Computed values

Nb₃Te₄ [P6₃/m] | PET-MAD-S 1.6 (machine-learned potential) | conventional cell volume (Z = 2): 371.1 Å³ | volume per atom: 26.51 Å³
LiMnPO₄ [I4̄] | GGA-PBE | conventional cell volume: 178.8 Å³ | number of formula units Z: 2 | volume per atom: 12.77 Å³
ordered SrZn₂Al₀.₅Ga₀.₅Ge [Amm2] | r²SCAN | conventional cell volume: 403.8 Å³ | number of atoms in the cell: 20
VS₂ [P6₃mc] | r2SCAN+rVV10 | conventional cell volume (Z = 2): 107.1 Å³
Mg₂AgCd [Fm3̄m] | GGA-PBEsol | conventional cell volume (16 atoms): 301.4 Å³
MgGeAs₂ [Pna2₁] | vdW-DF-cx | conventional cell volume: 408.3 Å³ | number of formula units Z: 4
LaMg2RuO6 [P21] | r²SCAN | conventional cell volume (Z = 2): 228.2 Å³ | volume per atom: 11.41 Å³
Co₂Ge [Pnma] | PET-OMat-S (machine-learned potential) | conventional cell volume: 139.0 Å³ | number of atoms in the cell: 12 | volume per atom: 11.58 Å³
TlPo [Fm-3m] | r2SCAN+rVV10 | conventional cell volume: 272.0 Å³ | number of formula units Z: 4
Zn₃Al₃Si₂TaO₁₄ [P321] | HSE | conventional cell volume: 245.8 Å³ | number of atoms in the cell: 23
Au [Fm-3m] | MACE-MPA-0 (machine-learned potential) | conventional cell volume (4 atoms): 72.33 Å³
Sn [Cmcm] | HSE | conventional cell volume: 909.8 Å³ | number of atoms in the cell: 24
MgMnNi₂Sb₂ [I4̄2d] | r²SCAN | conventional cell volume: 424.8 Å³ | number of formula units Z: 4 | volume per atom: 17.70 Å³
Ta2RuCu [P4mm] | GGA-PBEsol | conventional cell volume (Z = 1): 60.40 Å³
Li4GeO4 [Cmcm] | SevenNet-0+D3(BJ) (machine-learned potential) | conventional cell volume: 344.2 Å³ | number of atoms in the cell: 36
ScSbSe2S [Pm] | HSE06+D3 | conventional cell volume (Z = 2): 255.8 Å³